crystal & symmetry & method & result \\
\hline
SiPH$_{6}$Br & Cm & r2SCAN+D4 & conventional cell volume 270.7 Å³; number of formula units Z 2 \\
Cs$_{2}$AgYCl$_{6}$ & Fm$\bar{3}$m & GGA-PBEsol & conventional cell volume (Z = 4) 1180 Å³ \\
AgHgSI & I2$_{1}$2$_{1}$2$_{1}$ & r²SCAN & conventional cell volume 489.8 Å³; number of atoms in the cell 16 \\
Pd$_{2}$Ni$_{3}$Ir$_{3}$Si$_{8}$ & Cm & MACE-MPA-0 (machine-learned potential) & conventional cell volume 439.4 Å³; number of atoms in the cell 32; volume per atom 13.73 Å³ \\
Y2TiN2 & R-3m & r²SCAN & conventional cell volume (hexagonal axes) 236.0 Å³; number of formula units Z 3 \\
Ni$_{5}$Al & P$\bar{6}$2m & GGA-PBEsol & conventional cell volume (Z = 1) 64.35 Å³ \\
Ti$_{2}$PtCuAl$_{2}$ & P$\bar{6}$m2 & r²SCAN & conventional cell volume 89.67 Å³; number of atoms in the cell 6 \\
ordered GaAs$_{0.5}$Sb$_{0.5}$ & P3m1 & PET-OMAD-S (machine-learned potential) & conventional cell volume (4 atoms) 102.2 Å³ \\
NaPt$_{3}$Si$_{2}$ & Imm2 & r²SCAN & conventional cell volume (Z = 4) 396.7 Å³ \\
TiRuAl$_{4}$ & Amm2 & rMS-RPBEl & conventional cell volume 181.5 Å³; number of atoms in the cell 12 \\
La$_{2}$AlSb$_{4}$ & P$\bar{4}$m2 & r2SCAN+rVV10 & conventional cell volume (Z = 1) 205.3 Å³ \\
Y2Pd2O7 & Fd-3m & r²SCAN & conventional cell volume 1043 Å³; number of formula units Z 8; volume per atom 11.85 Å³ \\